{"compound": "L12 Pt3Sn", "space_group": "Pm-3m", "method": "PBEsol", "bulk modulus [GPa]": 232}
{"compound": "C (carbon)", "space_group": "R-3m, #166", "method": "rev-vdW-DF2", "lattice constant a [Å]": 2.465, "lattice constant c [Å]": 20.24, "density [g/cm³]": 2.247, "mean distance to the nearest neighbour [Å]": 1.423, "shortest distance from C to its first shell of neighbours [Å]": 1.423, "longest distance from C to its first shell of neighbours [Å]": 1.423, "measured": "C (pyrolytic carbon): density 2.2 g/cm³ (293 K)"}
{"compound": "CsS2", "space_group": "Cm, #8", "method": "r2SCAN+rVV10", "magnetic moment [μB per atom]": 0.0}
{"compound": "K2PbS2", "space_group": "P-3m1", "method": "r2SCAN+rVV10", "magnetic moment [μB per atom]": 0.0}
{"compound": "Na2Sr2Hg", "space_group": "P4/nmm", "method": "r2SCAN", "density [g/cm³]": 3.64, "energy above competing phases [meV/atom]": 1, "cohesive energy [eV/atom]": 1.49, "states at Fermi level [per eV per atom]": 0.65}
{"compound": "Ca3PbSe4", "space_group": "Pm-3m, #221", "method": "PBEsol", "remark": "doubtful", "energy of mixing from CaSe and PbSe in the Fm-3m structure [meV/atom]": 6.846}
{"compound": "HfMoC", "space_group": "R3m", "method": "PBEsol", "density [g/cm³]": 11.41, "mean distance to the nearest neighbour [Å]": 2.150, "lattice constant a [Å]": 3.143, "lattice constant c [Å]": 14.62, "mean distance from the Mo site to its 3 nearest neighbours [Å]": 2.100}
{"compound": "BaMg2S3", "space_group": "Cc, #9", "method": "r2SCAN", "remark": "without LO-TO splitting", "highest zone-center phonon [cm⁻¹]": 367}
{"compound": "Mo3Nb", "space_group": "Cmmm, #65", "method": "r2SCAN", "Poisson's ratio (Hill average)": 0.310, "longitudinal speed of sound in a polycrystal [km/s]": 6.309, "transverse speed of sound in a polycrystal [km/s]": 3.309, "elastic Debye temperature [K]": 435.8}
{"compound": "tetragonal lanthanum vanadate", "space_group": "I41/amd, #141", "method": "r2SCAN+D3", "density [g/cm³]": 4.66}
{"compound": "F4HgTl2", "space_group": "I4/mmm, #139", "method": "r2SCAN+rVV10", "density [g/cm³]": 8.31, "cohesive energy [eV/atom]": 3.03}
{"compound": "BiHK2", "space_group": "Pnma, #62", "method": "r2SCAN", "computed Kane energy of the transition across the least direct gap [eV]": 0.00, "computed height of the onset of absorption above the band gap [eV]": 0.20}